| Formula | Space group | Functional | Remark | Depth of the conduction band minimum below the vacuum level in semilocal DFT [eV] | Surface semi-local DFT ionization potential (IP) [eV] |
|---|---|---|---|---|---|
| BiSrO3(010) | No. 14 | r2SCAN+rVV10 | about 0.8 eV less on a face of like energy | 4.19 | 4.91 |
| Tb2CaSe4(111) | No. 10 | r2SCAN+rVV10 | 4f levels left out | 3.93 | 5.32 |
| RbH3C4O4Cl4(001) | No. 2 | r2SCAN+rVV10 | - | 2.77 | 7.29 |